Calculations on Os2LaBaN4 (I4/mmm, no. 139) with r²SCAN yield a density of 9.73 g/cm³, a cohesive energy of 5.82 eV/atom and a states at Fermi level of 0.269 per eV per atom.
With r²SCAN, we obtain for O3-ScNaO2 a density of 3.57 g/cm³, an energy above competing phases of -195 meV/atom and a cohesive energy of 5.81 eV/atom.
With r²SCAN, we obtain for LiPt2Zn (P4/mmm) a density of 14.07 g/cm³, an energy above competing phases of 17 meV/atom, a cohesive energy of 4.23 eV/atom and a states at Fermi level of 0.32 per eV per atom.
Experimentally, TiCl3 (hexagonal) has a density of 2.64 g/cm³ (298 K). Calculations on TiCl3 (titanous chloride) (C2/m, no. 12) with r2SCAN+U+rVV10 yield a density of 2.71 g/cm³ and an energy above competing phases of 34 meV/atom.
With GGA-PBE, we obtain for SnInNb3Ta3 (R3, no. 146) a density of 11.59 g/cm³, an energy above competing phases of 75 meV/atom, a cohesive energy of 6.37 eV/atom and a states at Fermi level of 1.31 per eV per atom.
With GGA-PBE, we obtain for KHfAsTe (R3m) a density of 5.97 g/cm³, an energy above competing phases of 73 meV/atom and a cohesive energy of 4.05 eV/atom.
With r2SCAN+rVV10, we obtain for Cd4AsSe2Cl (Pm) a density of 5.21 g/cm³, an energy above competing phases of 57 meV/atom and a cohesive energy of 2.51 eV/atom.
With r²SCAN, we obtain for KLuMgCN2F4 (Pnma, no. 62) a density of 4.03 g/cm³, an energy above competing phases of 77 meV/atom and a cohesive energy of 5.40 eV/atom.
With r²SCAN, we obtain for Tl2MgCa6 (Immm, no. 71) a density of 3.52 g/cm³ and a cohesive energy of 2.31 eV/atom.
With GGA-PBE, we obtain for TlRu2Pu3 (P4/mmm, no. 123) a density of 14.34 g/cm³, an energy above competing phases of 7 meV/atom, a cohesive energy of 4.38 eV/atom and a states at Fermi level of 2.68 per eV per atom.
With GGA-PBEsol, we obtain for Mo3Ti (Cmmm, no. 65) a density of 9.075 g/cm³, a mean distance to the nearest neighbour of 2.689 Å, a lattice constant a of 3.123 Å, a lattice constant b of 4.478 Å, a lattice constant c of 8.785 Å and a mean distance from the Ti site to its 8 nearest neighbours of 2.718 Å.
Calculations on ordered Ga1.5Al0.5O3 (Cm, no. 8) with r²SCAN yield a density of 5.41 g/cm³, an energy above competing phases of 7 meV/atom and a cohesive energy of 5.27 eV/atom.
When CuSbS2 (chalcostibite, Pnma) is measured, the density is 4.95 g/cm³. With r²SCAN, we obtain for CuSbS2 (copper antimony disulphide) (Cmc21, no. 36) a density of 4.66 g/cm³, an energy above competing phases of 43 meV/atom and a cohesive energy of 3.37 eV/atom.
Calculations on Na5ReO6 (C2/m) with r²SCAN yield a density of 4.65 g/cm³, an energy above competing phases of -115 meV/atom and a cohesive energy of 4.41 eV/atom.
With GGA-PBE, we obtain for Yb2SbF7 (Cmcm) a density of 6.71 g/cm³, an energy above competing phases of 112 meV/atom and a cohesive energy of 4.49 eV/atom.
With r2SCAN+rVV10, we obtain for Mn5Mg2Na5O14 (Cmcm, no. 63) a density of 3.91 g/cm³, an energy above competing phases of 22 meV/atom and a cohesive energy of 4.80 eV/atom.
Calculations on KH3 (Cmcm, no. 63) with GGA-PBE yield a density of 1.19 g/cm³, an energy above competing phases of 22 meV/atom and a cohesive energy of 2.00 eV/atom.
Calculations on IrTaBa2Se6 (Pnnm, no. 58) with r2SCAN+rVV10 yield a density of 7.23 g/cm³, an energy above competing phases of 41 meV/atom and a cohesive energy of 5.03 eV/atom.
With GGA-PBE, we obtain for OsVB8 (P21212, no. 18) a density of 6.77 g/cm³, an energy above competing phases of 87 meV/atom, a cohesive energy of 6.58 eV/atom and a states at Fermi level of 0.10 per eV per atom.
Experimentally, CuAlSe2 (chalcopyrite, I-42d) has a density of 4.7 g/cm³. With r²SCAN, we obtain for CuAlSe2 (copper aluminum selenide) (Pna21, no. 33) a density of 4.77 g/cm³, an energy above competing phases of 7 meV/atom and a cohesive energy of 3.88 eV/atom.
In the lab, TaO2 (P42/mnm) shows a density of 10 g/cm³ (tetragonal, 298 K). With r2SCAN+rVV10, we obtain for rutile tantalum(IV) oxide a density of 10.12 g/cm³, an energy above competing phases of 84 meV/atom, a cohesive energy of 7.53 eV/atom and a states at Fermi level of 0.37 per eV per atom.
Calculations on Fe4N3 (Pm-3m, no. 221) with r²SCAN yield a density of 6.59 g/cm³, a cohesive energy of 4.66 eV/atom and a states at Fermi level of 0.593 per eV per atom.
With r2SCAN+rVV10, we obtain for CuBS2 (I-42d) a density of 4.12 g/cm³, an energy above competing phases of -23 meV/atom and a cohesive energy of 4.61 eV/atom.
With r²SCAN, we obtain for UCoTe2 (P4/nmm, no. 129) a density of 9.87 g/cm³, an energy above competing phases of 340 meV/atom, a cohesive energy of 4.15 eV/atom and a states at Fermi level of 0.54 per eV per atom.
Calculations on Pt2Ca2Li (Immm, no. 71) with GGA-PBEsol yield a density of 7.81 g/cm³ and a states at Fermi level of 0.33 per eV per atom.
Calculations on VHf2NaF11 (C2/m, no. 12) with r2SCAN+U yield a density of 4.94 g/cm³ and an energy above competing phases of -16 meV/atom.
Calculations on C4N2Cl8 (P-1, no. 2) with r2SCAN+D4 yield a density of 2.01 g/cm³ and an energy above competing phases of 133 meV/atom.
Calculations on Ir3GdB2 (P6/mmm, no. 191) with r²SCAN yield a density of 15.62 g/cm³, a cohesive energy of 7.03 eV/atom and a states at Fermi level of 0.14 per eV per atom.
Experiment gives LiGaO2 (Pna21) a density of 4.187 g/cm³ (orthorhombic, point group mm2, single crystal). Calculations on LiGaO2 (Pna21) with r²SCAN yield a density of 4.21 g/cm³, an energy above competing phases of -87 meV/atom and a cohesive energy of 4.74 eV/atom.
Calculations on Sn4Pb5Te10 (C2/m, no. 12) with r²SCAN yield a density of 7.11 g/cm³, an energy above competing phases of 26 meV/atom, a cohesive energy of 2.98 eV/atom and a states at Fermi level of 0.04 per eV per atom.
With r²SCAN, we obtain for In4Ni2Lu5 (Pbam, no. 55) a density of 10.06 g/cm³, a cohesive energy of 4.26 eV/atom and a states at Fermi level of 0.51 per eV per atom.
With r²SCAN, we obtain for PtPdNa (Imma, no. 74) a density of 10.19 g/cm³, an energy above competing phases of -2 meV/atom, a cohesive energy of 3.93 eV/atom and a states at Fermi level of 0.42 per eV per atom.